{"compound": "CaPb2O2Cl2", "space_group": "C2/m", "method": "r2SCAN+rVV10", "electron band mass [m_e]": 0.53}
{"compound": "PtPdBaO6", "space_group": "P312, #149", "method": "r²SCAN", "electron band mass [m_e]": 2.10}
{"compound": "HgAu2Se2", "space_group": "C2/m", "method": "r2SCAN+rVV10", "electron band mass [m_e]": 0.43}
{"compound": "Mg2CaSb2", "space_group": "C2/m, #12", "method": "GGA-PBEsol", "remark": "doubtful", "electron band mass [m_e]": 0.29}
{"compound": "Sb2O13Se4", "space_group": "Pc, #7", "method": "r²SCAN", "electron band mass [m_e]": 1.60}
{"compound": "Au2InScO6", "space_group": "P2/m, #10", "method": "rMS-RPBEl", "electron band mass [m_e]": 2.95}
{"compound": "LaAuO2", "space_group": "Pnnm", "method": "GGA-PBEsol", "electron band mass [m_e]": 0.39}
{"compound": "K2NaAg3C6N6", "space_group": "P-31m, #162", "method": "r²SCAN", "electron band mass [m_e]": 0.66}
{"compound": "CdGdRbTe3", "space_group": "Cmcm, #63", "method": "r2SCAN+rVV10", "electron band mass [m_e]": 40.00}
{"compound": "GaBa2SbS5", "space_group": "Pnma, #62", "method": "r2SCAN+rVV10", "electron band mass [m_e]": 0.60}
{"compound": "LiSbF6", "space_group": "R-3", "method": "r²SCAN", "electron band mass [m_e]": 1.00}
{"compound": "RbCsSiSe2S", "space_group": "C2/m, #12", "method": "r2SCAN+rVV10", "electron band mass [m_e]": 1.20}
{"compound": "MnBiRbCl6", "space_group": "P-31c, #163", "method": "r2SCAN+U+rVV10", "electron band mass [m_e]": 1.60}
{"compound": "BaNaP", "space_group": "P-62m, #189", "method": "GGA-PBEsol", "electron band mass [m_e]": 0.31}
{"compound": "MgSiO3", "space_group": "Ibam, #72", "method": "r²SCAN", "electron band mass [m_e]": 0.50}
{"compound": "Zn2PbCs2S4", "space_group": "C2/m, #12", "method": "PBEsol+D3(BJ)", "electron band mass [m_e]": 0.48}
{"compound": "melilite-type ZnSr2Ge2OS6", "method": "r²SCAN", "electron band mass [m_e]": 0.32}
{"compound": "Mg5Pb2S4Se3", "space_group": "R3m, #160", "method": "r²SCAN", "electron band mass [m_e]": 1.07}
{"compound": "orthorhombic Cu2BaSe2", "system": "(001)-plane biaxial strain: +2.4%, cell clamped out of plane", "method": "r²SCAN", "electron band mass [m_e]": 0.17}
{"compound": "C20H8S2", "space_group": "P21/c, #14", "method": "r2SCAN+D3(BJ)-ATM", "remark": "doubtful: the result may have an error that comes from the set-up or the analysis", "electron band mass [m_e]": 9.10}
{"compound": "Ag2RbCs3P2", "space_group": "Pm, #6", "method": "GGA-PBEsol", "remark": "doubtful", "electron band mass [m_e]": 0.42}
{"compound": "ScWN3", "space_group": "R3c", "method": "GGA-PBEsol", "electron band mass [m_e]": 0.56}
{"compound": "Ra2MnF6", "space_group": "P-3m1", "method": "r2SCAN+U", "electron band mass [m_e]": 0.41}
{"compound": "C14H8S2", "space_group": "P21/c, #14", "method": "r2SCAN+D3(BJ)", "remark": "doubtful: the cell isn't fully relaxed", "electron band mass [m_e]": 1.84}